First-principles data

HSEsol run on CdCu2SiS4 [No. 121] finished: net magnetic moment per formula unit = 0.00 μB